Computed values

[r2SCAN+rVV10] Sr₄SbS₂ (Cmcm, No. 63): quadrupole coupling size (S) = 2.11 MHz, highest NQR line (S) = 1.08 MHz
[r2SCAN+rVV10] VSbTe4 (C2/m): quadrupole coupling size (Sb) = 55.9 MHz, highest NQR line (Sb) = 15.8 MHz